DFT results

## monoclinic InBi<sub>2</sub>Te<sub>4</sub>Cl [#12]
DFT-PBEsol results
unit cell volume: 510.4 Å³
number of atoms in the cell: 16

## rhombohedral VNb<sub>3</sub>O<sub>6</sub> [#148]
DFT-PBE results
unit cell volume (hexagonal axes, Z = 6): 779.4 Å³

## trigonal In<sub>2</sub>Co<sub>2</sub>Ge [#164]
SevenNet-0 (machine-learned potential) results
unit cell volume: 81.50 Å³
number of formula units Z: 1

## rhombohedral InCaSrNaBr<sub>6</sub> [#146]
DFT-r2SCAN results
volume of the unit cell (hexagonal axes, 30 atoms): 1050 Å³
volume per atom: 35.00 Å³

## orthorhombic Sn<sub>2</sub>Ge<sub>3</sub>SeTe<sub>4</sub> [#44]
SevenNet-0 (machine-learned potential) results
unit cell volume (20 atoms): 588.0 Å³

## monoclinic Al<sub>3</sub>Ga<sub>5</sub>N<sub>6</sub>As<sub>2</sub> [#8]
DFT-r2SCAN results
cell volume V (32 atoms): 429.4 Å³

## orthorhombic AgMg<sub>4</sub>Y [#51]
DFT-r2SCAN results
cell volume V: 278.6 Å³
number of atoms in the cell: 12

## vacancy-ordered double perovskite Cs2GeCl6 [Fm-3m]
TPSS results
volume of the unit cell (36 atoms): 1195 Å³

## orthorhombic AlMg<sub>3</sub> [#69]
optPBE-vdW results
volume of the unit cell (16 atoms): 337.8 Å³

## V3CN2 [Ima2]
DFT-r2SCAN results
unit cell volume (24 atoms): 225.1 Å³

## orthorhombic Ga<sub>2</sub>WB<sub>2</sub> [#44]
DFT-PBEsol results
unit cell volume: 123.3 Å³
number of formula units Z: 2
volume per atom: 12.33 Å³

## NaSb3F10 [P63]
DFT-r2SCAN results
unit-cell volume: 447.7 Å³
number of formula units Z: 2